DFT results

Calculations on C₆H₁₂N₂O₂S (P1̄, triclinic) with r2SCAN+rVV10 yield an energy above hull of 117 meV/atom, a cohesive energy of 4.37 eV/atom and a density of 1.54 g/cm³.

With r2SCAN, we obtain for IrScH₃ (P4/mbm, tetragonal) a bulk modulus of 149 GPa.

Calculations on γ-lithium orthovanadate (temperature: 300 K) with r2SCAN yield a lattice thermal conductivity (a) of 10 W/(m K), a lattice thermal conductivity (b) of 14 W/(m K) and a lattice thermal conductivity (c) of 13 W/(m K).

Calculations on olivine-type GaYCaO₄ (Pnma, orthorhombic) with r2SCAN, Reuss's bound at 300 K yield a Reuss bulk modulus at 300 K by r2SCAN of 124.2 GPa.

Calculations on a S_B center in B₂CS (I4̄2d, tetragonal) (in the growth environment that most promotes this defect) with r2SCAN with HSE06 band edges yield a formation energy with Fermi level in mid gap of 6.41 eV.

Calculations on SrSiN₂ (Cmce, orthorhombic) with r2SCAN shifted to the HSE06 gap yield a refractive index at 589 nm (along a) of 2.11, a refractive index at 589 nm (along b) of 2.12 and a refractive index at 589 nm (along c) of 2.12.

With r2SCAN, we obtain for Pt₅Mg (Cmmm, orthorhombic) an interband ε2 (3 eV) of 13 and an interband ε2 (5 eV) of 4.5.

With HSE06, we obtain for ZnMg₅Te₆ (P3̄1m, trigonal) (uniaxially strained by +2% along [0001]) (remark: without LO-TO splitting) a highest zone-center phonon frequency of 287 cm⁻¹.